First-principles data

At the r²SCAN+U and HSE06 level, pyroxene SrCoGe2O6 shows a static permittivity of 10.

At the r2SCAN meta-GGA level, CaLa2MgCo in P4/mmm shows an interband ε2 (0.5 eV) of 64, an interband ε2 (0.75 eV) of 43, an interband ε2 (1 eV) of 34, an interband ε2 (1.25 eV) of 28, an interband ε2 (1.5 eV) of 22 and an interband ε2 (2 eV) of 13.

According to r²SCAN+U, CrSnMoO6 in P42nm (at 600 K) has a median free path (heat carriers) of 47 nm, a median speed (heat carriers) of 4.0 km/s and a median lifetime (heat carriers) of 10 ps.

According to PET-OMat-S (machine-learned potential), Pb3As4 in P-43m has a longitudinal speed of sound in a polycrystal of 2.627 km/s, a transverse speed of sound in a polycrystal of 1.619 km/s and an elastic Debye temperature of 169.3 K.

At the r2SCAN meta-GGA level, tetragonal Ag2MgSnS4 in I-4, No. 82 (temperature: 300 K) shows a median free path (heat carriers) of 17 nm, a median speed (heat carriers) of 1.6 km/s and a median lifetime (heat carriers) of 10 ps.

According to r²SCAN+rVV10, the 1L α-In2Se3 (octahedral In down)/Pd (111) interface (remark: the sheet didn't stay whole) has a unrelaxed work of separation of 1.64 J/m², a spacing of 2.20 Å, a work function of the contact of 5.39 eV and a change of vacuum level on adding the sheet of -1.29 eV.

According to r²SCAN+rVV10, the (001) facet of monoclinic BiS2 (bismuth disulfide) in C2/m, No. 12 has a surface energy of 0.3 J/m2.

According to r²SCAN+rVV10, the (20-1) surface of Ba3NiAu in C2/m (ending in Ba over Ba, Ba and Ni) has a work function of 2.6 eV.

At the r2SCAN meta-GGA level, orthorhombic Zr4Ta5Os2Al in Amm2, No. 38 shows a volume of 19 Å³/atom.

At the DFT (PBEsol) level, trigonal BaMg2N2 in P-3m1, No. 164 shows a highest zone-centre vibration of the computed cell of 476.3 cm⁻¹.

According to r2SCAN meta-GGA, the (10-10) facet of hexagonal VGaO3 in P6_3/mmc, No. 194 (10.9-Å-thick slab) (remark: doubtful) has a surface energy of 1.3 J/m2.

According to r²SCAN shifted to the HSE06 gap, hexagonal AgAuGa2O4 in P-6m2, No. 187 has a refractive index at long wavelengths of 2.41, an electronic permittivity of 5.81, a refractive index at 589 nm of 2.57, a birefringence at long wavelengths of 0.256, a birefringence at 589 nm of 0.369 and an onset of direct absorption at 1 per μm of 3.01 eV.

According to DFT-LDA, tetragonal Au2CdSiS4 in I-42m, No. 121 has a mean electron mass of 0.08 m_e.

According to r2SCAN meta-GGA, monoclinic La4RuAg2 in C2/m, No. 12 has an electrons per atom (filled shells, Ag 4d) of 9.7 and a band centre from the Fermi level (filled shells, Ag 4d) of -5.23 eV.

At the r2SCAN meta-GGA level, orthorhombic BaSr5Zn6 in Cmmm, No. 65 shows a states at the Fermi level per eV per atom of its element (Ba 5d) of 0.90, a states at the Fermi level per eV per atom of its element (Sr 4d) of 0.76 and a states at the Fermi level per eV per atom of its element (Zn 3d) of 0.005.

At the r²SCAN+U level, K2Na4Co2O5 in P42/mnm shows an electron density of states mass of 0.67 m_e, an effective density of conduction states at 300 K of 1.4e+19 per cm³, a distance to the next conduction band of its spin of 0.49 eV, a hole density of states mass of 28 m_e, an effective density of valence states at 300 K of 3.6e+21 per cm³ and a distance to the next valence band of its spin of 0.00 eV.

At the WC level, cubic K3SH in Pm-3m, No. 221 shows a hole mass (harmonic mean over directions) of 1.220 m_e.

At the sX-LDA level, orthorhombic AuGaSe2 in Ibam, No. 72 shows a theoretical band gap of 1.4 eV.

According to r2SCAN meta-GGA, 1T-ZrSe2 in P-3m1 has a Frohlich mass (hole) of 1.2 m_e and a Frohlich mass (electron) of 0.65 m_e.

According to MACE-MPA-0 (machine-learned potential), tetragonal Ti5MoCo4 in P4/mmm, No. 123 ((110) biaxial strain, ε = +1.5%) has an energy relative to the unstrained cell of 3.608 meV/atom and a mean in-plane stress, positive in tension of 2.716 GPa.

According to r2SCAN meta-GGA, hexagonal Nb4InC2S in P-6m2, No. 187 has a unscreened plasma energy of free electrons of 4.39 eV, a least unscreened plasma energy over polarisations of 2.12 eV, a lowest plasmon of 20.99 eV, a plasmonic quality −ε1/ε2 at 633 nm of 0.09, a sunlight absorbed by an opaque piece of 41 % and a daylight through a 10 nm film of 29 %.

At the r2SCAN meta-GGA level, trigonal Ba3Al2ThO8 in P-3m1, No. 164 shows an electron mass (in the ab plane) of 0.44 m_e and an electron mass (along c) of 0.70 m_e.

At the r2SCAN meta-GGA level, Ca2TmPaO6 in R3 shows an energy of formation of -3.7 eV/atom.

According to r2SCAN meta-GGA, the (110) facet of cubic ScFe4Al in F-43m, No. 216 (top layer a half layer of Fe, then ScFe2Al) has an outer atoms move out from slab middle (Fe) of -0.13 Å.